Calculated properties

[r2SCAN+D3(BJ)] Hf3Se4Te2 (P3m1, no. 156): volume = 27 Å³ per atom
[r2SCAN] Ir5Bi (P2_1/m, no. 11), spin-unpolarized: volume = 17 Å³ per atom